1. ErSc₂In₃Se₆ (space group C2/m): r2SCAN+rVV10 electron effective mass along [010] 0.69 mₑ, electron effective mass in a direction tilted 2 degrees from the a axis 0.70 mₑ, m_e* at 2° from the ab-plane normal 5.2 mₑ